First-principles data

## Ti2VO3(PO4) (P1)
r²SCAN+U results
critical temperature for antiferromagnetic order: 26 K
mean-field critical temperature: 47 K
Curie–Weiss temperature: 13 K
magnon energy bandwidth: 29 meV
highest magnon speed: 2.5 km/s
magnon velocity (minimum): 0.93 km/s

## Cu9Ag (No. 47)
r2SCAN results
intensity reflection coefficient at 450 nm: 58 %
intensity reflection coefficient at 550 nm: 67 %
intensity reflection coefficient at 633 nm: 72 %
intensity reflection coefficient at 650 nm: 74 %